First-principles data

* ordered Mg<sub>0.8</sub>Zn<sub>0.2</sub>O [#166]: PBEsol unit-cell volume (hexagonal axes) 282.4 Å³, number of atoms in the cell 30, volume per atom 9.415 Å³
* CdHg3Se4 [Pm-3m]: HSE06 unit-cell volume (8 atoms) 187.0 Å³